Computed values

Task: estimate the r2SCAN result for In<sub>2</sub>Se<sub>5</sub> in Cc, No. 9.
Answer: electron-phonon contribution to the band gap temperature coefficient at 300 K (fixed lattice) -0.64 meV/K, zero-point vibrational correction to the bandgap without lattice expansion -79 meV and phonon-induced band gap shift at 300 K (fixed lattice, including zero-point motion) -231 meV

Task: estimate the r2SCAN result for wurtzite-stannite Cu<sub>2</sub>HgSiSe<sub>4</sub>.
Answer: electron-phonon contribution to the band gap temperature coefficient at 300 K (fixed lattice) 0.01 meV/K, zero-point vibrational correction to the bandgap without lattice expansion -26 meV and phonon-induced band gap shift at 300 K (fixed lattice, including zero-point motion) -16 meV